Simulation summary

Formula	Space group	Theory	C33 [GPa]	C44 [GPa]	Isotropic Poisson ratio (VRH)	Longitudinal wave velocity of the polycrystalline aggregate [km/s]	Polycrystalline shear wave velocity [km/s]	Debye temperature from elastic constants [K]
WNbAlC	P-6m2, #187	r2SCAN	340.4	157.6	0.239	6.337	3.711	510.5
W5Nb3	R32	PBEsol	324.6	118.3	0.366	4.923	2.264	297.8